Q: What does r2SCAN shifted to the HSE06 gap give for FeKNbSe3 [P21/m]?
A: The calculated absorption edge offset above Eg is 0.06 eV, the photon energy at which the direct absorption coefficient reaches 10 μm⁻¹ is 0.77 eV, the absorption coefficient at 589 nm from direct transitions is 18 per μm and the ideal solar cell efficiency for a 0.5 μm thick absorber with direct absorption only is 21.8 %.

Task: estimate the r2SCAN shifted to the HSE06 gap result for La2S5SnZn [Cmc21].
Answer: calculated absorption edge offset above Eg 0.60 eV, photon energy at which the direct absorption coefficient reaches 10 μm⁻¹ 2.54 eV, absorption coefficient at 589 nm from direct transitions 2.0 per μm and ideal solar cell efficiency for a 0.5 μm thick absorber with direct absorption only 18.2 %

Q: What does r2SCAN shifted to the HSE06 gap+SOC give for K4HgBi2 [R-3m]?
A: The calculated absorption edge offset above Eg is 0.54 eV, the photon energy at which the direct absorption coefficient reaches 10 μm⁻¹ is 1.58 eV, the absorption coefficient at 589 nm from direct transitions is 12 per μm and the ideal solar cell efficiency for a 0.5 μm thick absorber with direct absorption only is 12.6 %.

Q: What does r2SCAN+rVV10 shifted to the HSE06 gap give for C7H6N4S3 [P21]?
A: The calculated absorption edge offset above Eg is 0.00 eV, the photon energy at which the direct absorption coefficient reaches 10 μm⁻¹ is 1.91 eV, the absorption coefficient at 589 nm from direct transitions is 18 per μm and the ideal solar cell efficiency for a 0.5 μm thick absorber with direct absorption only is 26.9 %.